{"compound": "Sr7GdMn8Se8O48", "space_group": "P1", "system": "gap: own, wavelength: 589, thickness: 500", "method": "r2SCAN+U with independent particles and r2SCAN+U's gap", "absorption coefficient at 589 nm [per μm]": 0.19, "theoretical maximum solar cell efficiency for a film 500 nm thick [%]": 6.0, "IPA optical dielectric constant": 4.62}